DFT results

Calculations on YRh2Al2 (I4/mmm) with PBEsol+DMFT yield an electronic heat capacity coefficient γ of 5.895 mJ/(mol K²).
With PBEsol+DMFT, we obtain for MnB₄ (Immm, no. 71) an electronic heat capacity coefficient γ of 10.455 mJ/(mol K²).
Calculations on Ga₄Fe₅Si (P4/mmm, no. 123) with PBEsol+DMFT yield an electronic heat capacity coefficient γ of 55.37 mJ/(mol K²).
With PBEsol+DMFT, we obtain for NiPd₄ (I4/mmm, no. 139) (under uniaxial strain of +1% in the [110] direction) an electronic heat capacity coefficient γ of 43.420 mJ/(mol K²).
Calculations on NiZrGe (Pnma, no. 62) with PBEsol+DMFT yield an electronic heat capacity coefficient γ of 1.704 mJ/(mol K²).
With PBEsol+DMFT, we obtain for ScFe5 (P6/mmm) (+1.5% shear strain between [1-100] and [11-20]) an electronic heat capacity coefficient γ of 180.60 mJ/(mol K²).
With PBEsol+DMFT, we obtain for GaNiIrLi (Imm2, no. 44) an electronic heat capacity coefficient γ of 4.080 mJ/(mol K²).
With PBEsol+DMFT, we obtain for IrMoTaTi (F-43m, no. 216) an electronic heat capacity coefficient γ of 2.516 mJ/(mol K²).